{"compound": "Ba3 Ca1 N2 Sb2 Sr2", "space_group": "Fmmm, orthorhombic", "method": "DFT (PBEsol)", "unit cell volume [Å³]": 1152, "number of atoms in the cell": 40, "volume per atom [Å³]": 28.80}
{"compound": "Bi1 Ga1 Hf1 Ni2 Ti1", "space_group": "Fdd2, orthorhombic", "method": "DFT (r2SCAN)", "unit cell volume (Z = 8) [Å³]": 839.6}
{"compound": "strontium copper tellurate", "space_group": "I4/m, tetragonal", "method": "MACE-MPA-0 (machine-learned potential)", "unit cell volume (20 atoms) [Å³]": 262.5}
{"compound": "Mg5 Ni1 Pd4", "space_group": "P4/mmm, tetragonal", "method": "MACE-MPA-0 (machine-learned potential)", "remark": "doubtful: it relaxed to a cell whose proportions differ from the given one's by over 8%", "unit cell volume [Å³]": 157.0, "number of atoms in the cell": 10}
{"compound": "Au2 Ga1 Sc1", "space_group": "Fm-3m, cubic", "method": "DFT (r2SCAN)", "unit cell volume [Å³]": 283.0, "number of atoms in the cell": 16}
{"compound": "Ag3 Zn1", "space_group": "P63/mmc, hexagonal", "method": "DFT (r2SCAN)", "unit cell volume (8 atoms) [Å³]": 131.6}
{"compound": "tetragonal Ru2Ge3", "method": "PET-MAD-S 1.6 (machine-learned potential)", "unit cell volume [Å³]": 306.4, "number of atoms in the cell": 20, "volume per atom [Å³]": 15.32}
{"compound": "As1 Br6 Cs2 Tl1", "space_group": "Fm-3m, cubic", "method": "DFT (r2SCAN)", "unit cell volume (Z = 4) [Å³]": 1522, "volume per atom [Å³]": 38.05}